r2SCAN with HSE06 band edges predicts that a Si-on-P substitution in Ca3Ge2P4 (P2_1/c) (Wyckoff position 4e at (0.49, 0.2, 0.77)) has an ε(0/1−) − Ev of 0.47 eV and an Ec − ε(0/1−) of 0.90 eV.
DFT-r2SCAN gives EuGd3S4 (R-3m) a volumetric mass density of 6.93 g/cm^3, an energy above the lowest-energy combination of other phases of 1 meV atom⁻¹, an E_coh of 5.57 eV/atom and a N(EF) of 0.42 per eV per atom.
r2SCAN+U gives Ba2AcPuO6 (P2_1/c) a Pu-projected spin moment magnitude from a calculation with spin-orbit coupling of 2.62 Bohr magnetons.
DFT-HSE06 predicts that Bi3NbO7 (C2221) has a formation energy of -1.7 eV/atom.
DFT-HSE06 predicts that MnAgGa2Te4 (I-42m) has a DOS near EF (about ±0.2 eV) of 0.256 states/eV per atom, a spin polarisation of the electronic states near the Fermi level of -11.32 % and a largest single-site spin moment (m_max) of 4.595 Bohr magnetons.
r2SCAN+rVV10 predicts that NdB6 (111) on Pd20Te7 (10-11) has a work of separation of 2.22 J/m2, a shortest interatomic distance across the interface of 2.16 Å and a contact potential difference Φ(NdB6) − Φ(Pd20Te7) of -0.85 eV.
DFT (LDA) predicts that InGa2B2Sb5 (R3m) has a DOS near EF (about ±0.2 eV) of 0.087 states/eV per atom.
DFT-r2SCAN predicts that Ca2MgSbAs (Cmc21) has a directionally averaged hole effective mass (harmonic mean) of 0.296 mₑ, a Voigt–Reuss–Hill shear modulus of 29.48 GPa, a VRH-averaged elastic modulus E of 71.95 GPa, a Poisson's ratio (Hill) of 0.220 and an aggregate compressional wave velocity VP of 4.730 km/s.